Simulation summary

I41/amd Mg2NF(001) on Pa-3 RuTe2(100) by r2SCAN+rVV10 with HSE06 band edges -> valence band offset ΔE<sub>v</sub> (positive if lower in RuTe<sub>2</sub>) 0.18 eV, conduction band offset ΔE<sub>c</sub> (positive if lower in RuTe<sub>2</sub>) 3.15 eV
R-3c AlF3(01-12) on P2/c ScTaO4(010) by r2SCAN+rVV10 with HSE06 band edges -> valence band offset ΔE<sub>v</sub> (positive if lower in ScTaO<sub>4</sub>) -2.92 eV, conduction band offset ΔE<sub>c</sub> (positive if lower in ScTaO<sub>4</sub>) 2.04 eV
PrOI(001)/SiGe(110) heterostructure by r2SCAN+rVV10 with HSE06 band edges (remark: 4f levels left out) -> valence band offset ΔE<sub>v</sub> (positive if lower in SiGe) -1.78 eV, conduction band offset ΔE<sub>c</sub> (positive if lower in SiGe) 1.54 eV
InSe(0001) [P-6m2]/RbTmS<sub>2</sub>(0001) heterostructure by r2SCAN+rVV10 with HSE06 band edges (remark: 4f levels left out) -> valence band offset ΔE<sub>v</sub> (positive if lower in RbTmS<sub>2</sub>) -1.23 eV, conduction band offset ΔE<sub>c</sub> (positive if lower in RbTmS<sub>2</sub>) -3.31 eV
CaMg<sub>2</sub>As<sub>2</sub>(0001)/Rb<sub>2</sub>CaH<sub>4</sub>(001) heterostructure by r2SCAN+rVV10 with HSE06 band edges -> valence band offset ΔE<sub>v</sub> (positive if lower in Rb<sub>2</sub>CaH<sub>4</sub>) 2.51 eV, conduction band offset ΔE<sub>c</sub> (positive if lower in Rb<sub>2</sub>CaH<sub>4</sub>) -0.0728 eV
InGaP<sub>2</sub>(112) [zincblende (110)]/Ca<sub>3</sub>Ti<sub>2</sub>O<sub>7</sub>(100) heterostructure, lattice match 2 by r2SCAN+rVV10 with HSE06 band edges -> valence band offset ΔE<sub>v</sub> (positive if lower in Ca<sub>3</sub>Ti<sub>2</sub>O<sub>7</sub>) 2.02 eV, conduction band offset ΔE<sub>c</sub> (positive if lower in Ca<sub>3</sub>Ti<sub>2</sub>O<sub>7</sub>) -0.228 eV
Mg<sub>2</sub>Si(110)/tetragonal HfO<sub>2</sub>(100) heterostructure by r2SCAN+rVV10 with HSE06 band edges -> valence band offset ΔE<sub>v</sub> (positive if lower in HfO<sub>2</sub>) 4.74 eV, conduction band offset ΔE<sub>c</sub> (positive if lower in HfO<sub>2</sub>) -1.03 eV
P-1 Te3SeO8(001) on Pnma BaBr2(101) by r2SCAN+rVV10 with HSE06 band edges -> valence band offset ΔE<sub>v</sub> (positive if lower in BaBr<sub>2</sub>) 0.21 eV, conduction band offset ΔE<sub>c</sub> (positive if lower in BaBr<sub>2</sub>) -1.07 eV
Sr<sub>2</sub>Sn(001)/Ca<sub>3</sub>WO<sub>6</sub>(001) heterostructure by r2SCAN+rVV10 with HSE06 band edges -> valence band offset ΔE<sub>v</sub> (positive if lower in Ca<sub>3</sub>WO<sub>6</sub>) 4.15 eV, conduction band offset ΔE<sub>c</sub> (positive if lower in Ca<sub>3</sub>WO<sub>6</sub>) 0.06 eV
Fm-3m CeO2(110) on F-43m AlAs(110) by r2SCAN+rVV10 with HSE06 band edges -> valence band offset ΔE<sub>v</sub> (positive if lower in AlAs) -2.51 eV, conduction band offset ΔE<sub>c</sub> (positive if lower in AlAs) -1.01 eV
Pnma YScO3(110) on R-3m GeSb2Te4(0001) by r2SCAN+rVV10 with HSE06 band edges -> valence band offset ΔE<sub>v</sub> (positive if lower in GeSb<sub>2</sub>Te<sub>4</sub>) -1.80 eV, conduction band offset ΔE<sub>c</sub> (positive if lower in GeSb<sub>2</sub>Te<sub>4</sub>) 4.27 eV
YCuS<sub>2</sub>(100)/InGaSb<sub>2</sub>(001) [zincblende (100)] heterostructure by r2SCAN+rVV10 with HSE06 band edges -> valence band offset ΔE<sub>v</sub> (positive if lower in InGaSb<sub>2</sub>) -1.87 eV, conduction band offset ΔE<sub>c</sub> (positive if lower in InGaSb<sub>2</sub>) 0.67 eV
MgSe(100)/KLaS<sub>2</sub>(10-14) heterostructure by r2SCAN+rVV10 with HSE06 band edges -> valence band offset ΔE<sub>v</sub> (positive if lower in KLaS<sub>2</sub>) 0.92 eV, conduction band offset ΔE<sub>c</sub> (positive if lower in KLaS<sub>2</sub>) 0.01 eV
ThCu<sub>2</sub>P<sub>2</sub>(0001)/rhombohedral Al<sub>2</sub>O<sub>3</sub>(0001) heterostructure by r2SCAN+rVV10 with HSE06 band edges -> valence band offset ΔE<sub>v</sub> (positive if lower in Al<sub>2</sub>O<sub>3</sub>) 2.51 eV, conduction band offset ΔE<sub>c</sub> (positive if lower in Al<sub>2</sub>O<sub>3</sub>) -5.34 eV
Ca<sub>4</sub>As<sub>2</sub>O(001)/Ge(100) heterostructure by r2SCAN+rVV10 with HSE06 band edges -> valence band offset ΔE<sub>v</sub> (positive if lower in Ge) -0.976 eV, conduction band offset ΔE<sub>c</sub> (positive if lower in Ge) 0.212 eV
hexagonal GaN(11-20)/Al<sub>6</sub>Ge<sub>5</sub>(10-11) heterostructure by r2SCAN+rVV10 with HSE06 band edges -> valence band offset ΔE<sub>v</sub> (positive if lower in Al<sub>6</sub>Ge<sub>5</sub>) -1.86 eV, conduction band offset ΔE<sub>c</sub> (positive if lower in Al<sub>6</sub>Ge<sub>5</sub>) 0.54 eV
tetragonal GeO<sub>2</sub>(100)/AuI(001) heterostructure by r2SCAN+rVV10 with HSE06 band edges -> valence band offset ΔE<sub>v</sub> (positive if lower in AuI) -3.88 eV, conduction band offset ΔE<sub>c</sub> (positive if lower in AuI) -2.23 eV
C2/m In2Si2O7(110) on R-3m NaErS2(10-11), fit 2 by r2SCAN+rVV10 with HSE06 band edges (remark: 4f levels left out) -> valence band offset ΔE<sub>v</sub> (positive if lower in NaErS<sub>2</sub>) -2.35 eV, conduction band offset ΔE<sub>c</sub> (positive if lower in NaErS<sub>2</sub>) -0.712 eV
Sr<sub>2</sub>Nb<sub>2</sub>O<sub>7</sub>(010)/TiCoSb(110) heterostructure by r2SCAN+rVV10 with HSE06 band edges -> valence band offset ΔE<sub>v</sub> (positive if lower in TiCoSb) -3.48 eV, conduction band offset ΔE<sub>c</sub> (positive if lower in TiCoSb) -0.824 eV
I-42d ZnSnAs2(100) on I-42d MgGeP2(001) by r2SCAN+rVV10 with dielectric-dependent hybrid r2SCAN band edges (remark: not checked against measurements) -> valence band offset ΔE<sub>v</sub> (positive if lower in MgGeP<sub>2</sub>) 0.88 eV, conduction band offset ΔE<sub>c</sub> (positive if lower in MgGeP<sub>2</sub>) -0.76 eV
InGaAs<sub>2</sub>(001) [zincblende (100)]/CuBr(100) heterostructure, lattice match 2 by r2SCAN+rVV10 with HSE06 band edges (remark: not checked against measurements) -> valence band offset ΔE<sub>v</sub> (positive if lower in CuBr) 0.29 eV, conduction band offset ΔE<sub>c</sub> (positive if lower in CuBr) -1.33 eV
BeS(110)/SiGe(110) heterostructure by r2SCAN+rVV10 with HSE06 band edges -> valence band offset ΔE<sub>v</sub> (positive if lower in SiGe) -2.23 eV, conduction band offset ΔE<sub>c</sub> (positive if lower in SiGe) 0.84 eV
ilmenite-type CaSnO<sub>3</sub>(10-14)/BP(110) heterostructure by r2SCAN+rVV10 with HSE06 band edges -> valence band offset ΔE<sub>v</sub> (positive if lower in BP) -3.28 eV, conduction band offset ΔE<sub>c</sub> (positive if lower in BP) -0.426 eV
LiI(110)/ScTaO<sub>4</sub>(110) heterostructure by r2SCAN+rVV10 with HSE06 band edges -> valence band offset ΔE<sub>v</sub> (positive if lower in ScTaO<sub>4</sub>) 2.23 eV, conduction band offset ΔE<sub>c</sub> (positive if lower in ScTaO<sub>4</sub>) 1.40 eV